- rhombohedral ordered Hg₂Se₀.₅S₀.₅ in R-3m: MACE-MPA-0 (machine-learned potential) lowest optical phonon frequency at Γ (imaginary shown as negative) -46.79 cm-1
- tetragonal HfPdGe₂ in P4/mmm: DFT-HSE06 lowest optical phonon frequency at Γ (imaginary shown as negative) 54.34 cm-1
- monoclinic copper aluminum diselenide (CuAlSe₂) in Pm, at 0.5 GPa: HSE06+D3(BJ) lowest optical phonon frequency at Γ (imaginary shown as negative) 75.79 cm-1
- trigonal HfVTi₂S₈ in P3m1, on the lattice of HfZrTi2S8: r2SCAN+rVV10 lowest optical phonon frequency at Γ (imaginary shown as negative) -293.9 cm-1